First-principles data

* Hg3CdTe4 [P-4m2]: PBEsol+D3(BJ) unit cell volume 265.4 Å³, number of atoms in the cell 8, volume per atom 33.17 Å³
* Pb4Se3Te [Imm2]: GGA-PBEsol conventional cell volume 578.2 Å³, number of atoms in the cell 16
* AlBr3 [P2_1/c]: HSE06+D3 volume of the conventional unit cell (16 atoms) 505.0 Å³
* GeSn2SiO8 [Cmm2]: r²SCAN unit cell volume 246.3 Å³, number of atoms in the cell 24
* SnCrCaO5 [C2/c]: PBE+U volume of the conventional unit cell 433.9 Å³, number of atoms in the cell 32
* HfSi5C6 [R3]: GFN1-xTB (tight binding) unit cell volume (hexagonal axes) 433.6 Å³, number of formula units Z 3
* SrSbS3 [C2/m]: r²SCAN+rVV10 volume of the unit cell 537.8 Å³, number of formula units Z 4, volume per atom 26.89 Å³
* Rh2Ir [Immm]: DFT-LDA unit cell volume 80.62 Å³, number of atoms in the cell 6, volume per atom 13.44 Å³
* GaInZr2 [Cmmm]: MACE-MPA-0 (machine-learned potential) unit cell volume 165.1 Å³, number of atoms in the cell 8
* Ti2HfO [Cmmm]: AM05 unit cell volume (8 atoms) 113.1 Å³
* BeCu2SiSe4 [I-4]: r²SCAN cell volume V (Z = 2) 314.4 Å³
* InCd3Ir2Sr4 [Cm]: HSE12s volume of the conventional unit cell 582.0 Å³, number of atoms in the cell 20, volume per atom 29.10 Å³